We ran MACE-MPA-0 (machine-learned potential) on LaRu₂P₂ (I4/mmm) and found that its unit cell volume (10 atoms) is 175.8 Å³. We ran DFT (r2SCAN) on Hf₂NiSi₂ (P4/mbm) and found that its unit cell volume (Z = 2) is 155.2 Å³. We ran DFT (r2SCAN) on KVMoO₆ (Cc) and found that its unit cell volume (36 atoms) is 532.1 Å³. We ran DFT (PBEsol) on SrYLiSe3 (Cmcm) and found that its unit cell volume is 579.2 Å³ and its number of atoms in the cell is 24. We ran hybrid DFT (HSE06) on D019 Ni₃In (remark: doubtful) and found that its unit cell volume (Z = 2) is 105.4 Å³. When Si₂GeO₆ (C222) is calculated with MACE-MPA-0 (machine-learned potential), the unit cell volume is 267.0 Å³ and the number of formula units Z is 2. When Al₂TeSe (R3m) is calculated with DFT-LDA, the volume of the unit cell (hexagonal axes) is 322.8 Å³ and the number of formula units Z is 3. We ran DFT (PBEsol) on CsCl-type CaHg and found that its unit-cell volume is 51.58 Å³, its number of formula units Z is 1 and its volume per atom is 25.79 Å³. We ran hybrid DFT (HSE06) on UPd₂Ga₂ (I4/mmm) and found that its volume of the unit cell is 187.1 Å³ and its number of atoms in the cell is 10. We ran r2SCAN+rVV10 on PdH6C4O4 (P21/m) and found that its unit cell volume is 324.6 Å³ and its number of atoms in the cell is 30. When K₂NaZnF₆ (I4/m) is calculated with TM (remark: doubtful), the unit-cell volume is 280.2 Å³, the number of formula units Z is 2 and the volume per atom is 14.01 Å³. We ran r2SCAN+rVV10 on P₄O₃S₆ (P2₁/m) and found that its volume of the unit cell is 545.5 Å³ and its number of atoms in the cell is 26. When ordered Pd₅Zn₀.₂₅Cd₀.₇₅ (I4/mmm) is calculated with DFT (PBEsol), the cell volume is 718.1 Å³ and the number of atoms in the cell is 48. We ran DFT (PBEsol) on Ca3CoTiO6 (R-3c) and found that its cell volume V (hexagonal axes, Z = 6) is 770.5 Å³ and its volume per atom is 11.67 Å³. We ran SevenNet-0 (machine-learned potential) on CsScTe2 (P63/mmc) and found that its conventional cell volume (8 atoms) is 296.5 Å³ and its volume per atom is 37.06 Å³. We ran PET-OMAD-S (machine-learned potential) on PbZnS2 (I-42d) and found that its volume of the conventional unit cell (Z = 4) is 365.8 Å³ and its volume per atom is 22.86 Å³. When AlTaO₄ (C2/m) is calculated with hybrid DFT (HSE06), the volume of the conventional unit cell is 281.3 Å³ and the number of atoms in the cell is 24. When RhCu2Ga (P4/mmm) is calculated with r2SCAN+SOC, the unit cell volume is 50.61 Å³ and the number of formula units Z is 1. We ran PET-OMat-S (machine-learned potential) on Li2CoMn3O8 (R-3m) and found that its unit-cell volume (hexagonal axes) is 419.4 Å³ and its number of atoms in the cell is 42. When LaCoGe3 (I4mm) is calculated with r2SCAN+rVV10, the volume of the conventional unit cell is 183.6 Å³, the number of formula units Z is 2 and the volume per atom is 18.36 Å³. When CrCu₃Te₃Se (R3m) is calculated with MACE-MPA-0 (machine-learned potential), the conventional cell volume (hexagonal axes) is 621.2 Å³ and the number of atoms in the cell is 24. When cubic double perovskite Pb₂InNbO₆ is calculated with PET-OMat-S (machine-learned potential), the unit cell volume is 572.9 Å³ and the number of formula units Z is 4. When V₅In (Cmmm) is calculated with DFT (PBEsol), the volume of the unit cell is 169.8 Å³, the number of formula units Z is 2 and the volume per atom is 14.15 Å³. When ZrMoBe4 (F-43m) is calculated with DFT (r2SCAN), the cell volume is 282.2 Å³ and the number of formula units Z is 4. When Ag₂CdGeS₄ (I4̄) is calculated with hybrid DFT (HSE06), the unit cell volume is 372.7 Å³ and the number of atoms in the cell is 16. We ran DFT (r2SCAN) on Sc₂W₃N₆ (P6₃/mmc) and found that its unit-cell volume is 242.4 Å³ and its number of formula units Z is 2. When SnGeMnTe4 (Cm) is calculated with DFT (PBEsol), the volume of the conventional unit cell is 383.5 Å³, the number of atoms in the cell is 14 and the volume per atom is 27.39 Å³. When Y₄O₃ (Fmmm) is calculated with DFT (r2SCAN), the unit-cell volume (Z = 4) is 458.8 Å³. We ran DFT (PBEsol) on Pb2SeS (P4/mmm) and found that its volume of the unit cell is 107.9 Å³ and its number of formula units Z is 1. When PdAu₂AgCu₂Sn₂ (Pm) is calculated with WC, the unit cell volume (Z = 1) is 134.1 Å³. When B1 CsCl is calculated with DFT (PBEsol), the unit cell volume (Z = 4) is 328.5 Å³. We ran DFT (PBE) on ScGa₂AlN₄ (P4̄2m) and found that its unit cell volume is 97.51 Å³ and its number of formula units Z is 1.